First-principles data

1. orthorhombic S3SrTe (P2_12_12_1): r2SCAN+rVV10 conduction-band density-of-states effective mass 2.1 mₑ, NC (300 K) 7.8e+19 cm^-3, ΔE to next CB 0.00 eV, mh* 0.91 mₑ, effective hole mass for density of states calculations 1.4 mₑ, Nv at 300 K 4.3e+19 cm^-3
2. cubic LuO6Ra2Ru (Fm-3m): r2SCAN conduction-band density-of-states effective mass 1.2 mₑ, NC (300 K) 3.3e+19 cm^-3, ΔE to next CB (same spin) 0.49 eV, mh* 3.8 mₑ, effective hole mass for density of states calculations 4.7 mₑ, Nv at 300 K 2.5e+20 cm^-3
3. antipolar orthorhombic HfO2: r2SCAN conduction-band density-of-states effective mass 3.6 mₑ, NC (300 K) 1.7e+20 cm^-3, ΔE to next CB 0.05 eV, mh* 3.1 mₑ, effective hole mass for density of states calculations 5.3 mₑ, Nv at 300 K 3e+20 cm^-3
4. BaSmAgS3 (Cmcm): r2SCAN+rVV10 conduction-band density-of-states effective mass 0.75 mₑ, NC (300 K) 1.6e+19 cm^-3, ΔE to next CB 0.35 eV, mh* 0.86 mₑ, effective hole mass for density of states calculations 0.92 mₑ, Nv at 300 K 2.2e+19 cm^-3
5. monoclinic Br6Cs5Na (C2/m): r2SCAN+rVV10 conduction-band density-of-states effective mass 0.39 mₑ, NC (300 K) 6.1e+18 cm^-3, ΔE to next CB 1.19 eV, mh* 5.6 mₑ, effective hole mass for density of states calculations 15 mₑ, Nv at 300 K 1.5e+21 cm^-3
6. Li2EuGeS4 (I-42m): r2SCAN conduction-band density-of-states effective mass 0.47 mₑ, NC (300 K) 8.2e+18 cm^-3, ΔE to next CB (same spin) 1.20 eV, effective hole mass for density of states calculations 44 mₑ, Nv at 300 K 7.2e+21 cm^-3, spacing between the uppermost valence band and the next one of like spin 0.00 eV
7. Tl2PbAuBr6 (P-1): r2SCAN+rVV10 conduction-band density-of-states effective mass 3.6 mₑ, NC (300 K) 1.7e+20 cm^-3, ΔE to next CB (same spin) 2.10 eV, mh* 0.35 mₑ, effective hole mass for density of states calculations 1.3 mₑ, Nv at 300 K 3.5e+19 cm^-3
8. monoclinic C6H12CaCoO12 (C2/c): r2SCAN+U+rVV10 conduction-band density-of-states effective mass 20 mₑ, NC (300 K) 2.3e+21 cm^-3, ΔE to next CB (same spin) 0.18 eV, effective hole mass for density of states calculations 21 mₑ, Nv at 300 K 2.4e+21 cm^-3, spacing between the uppermost valence band and the next one of like spin 0.13 eV
9. LiSrScF6 (P-31c): r2SCAN conduction-band density-of-states effective mass 42 mₑ, NC (300 K) 6.7e+21 cm^-3, ΔE to next CB 0.00 eV, mh* 20 mₑ, effective hole mass for density of states calculations 32 mₑ, Nv at 300 K 4.5e+21 cm^-3
10. monoclinic Ag2As2CsK3 (Pm): r2SCAN+rVV10 conduction-band density-of-states effective mass 0.37 mₑ, NC (300 K) 5.6e+18 cm^-3, ΔE to next CB 0.42 eV, mh* 5.1 mₑ, effective hole mass for density of states calculations 11 mₑ, Nv at 300 K 9.8e+20 cm^-3
11. triclinic C15H10ClNOS2 (P-1): r2SCAN+rVV10 conduction-band density-of-states effective mass 6.9 mₑ, NC (300 K) 4.6e+20 cm^-3, ΔE to next CB 0.10 eV, mh* 8.9 mₑ, effective hole mass for density of states calculations 11 mₑ, Nv at 300 K 9.6e+20 cm^-3
12. Ca3NbAs3O (Pnma): r2SCAN conduction-band density-of-states effective mass 2.3 mₑ, NC (300 K) 8.5e+19 cm^-3, ΔE to next CB 0.00 eV, mh* 1.8 mₑ, effective hole mass for density of states calculations 2.7 mₑ, Nv at 300 K 1.1e+20 cm^-3
13. MnFeV4O12 (C2): r2SCAN+U conduction-band density-of-states effective mass 4.7 mₑ, NC (300 K) 2.6e+20 cm^-3, ΔE to next CB (same spin) 0.00 eV, absolute energy difference between the majority- and minority-spin conduction band edges 0.08 eV, mh* 24 mₑ, effective hole mass for density of states calculations 12 mₑ
14. tetragonal Fr3RbTe2 (P-4m2): r2SCAN+rVV10 conduction-band density-of-states effective mass 0.29 mₑ, NC (300 K) 3.8e+18 cm^-3, ΔE to next CB 0.91 eV, mh* 2.2 mₑ, effective hole mass for density of states calculations 2.2 mₑ, Nv at 300 K 8.4e+19 cm^-3
15. monoclinic CuNa3S6Ti2 (C2/m): r2SCAN conduction-band density-of-states effective mass 6.6 mₑ, NC (300 K) 4.2e+20 cm^-3, ΔE to next CB 0.00 eV, mh* 1.1 mₑ, effective hole mass for density of states calculations 1.8 mₑ, Nv at 300 K 6e+19 cm^-3
16. cubic AlCoRuTi (F-43m): r2SCAN conduction-band density-of-states effective mass 3.9 mₑ, NC (300 K) 1.9e+20 cm^-3, ΔE to next CB 0.00 eV, mh* 0.28 mₑ, effective hole mass for density of states calculations 0.81 mₑ, Nv at 300 K 1.8e+19 cm^-3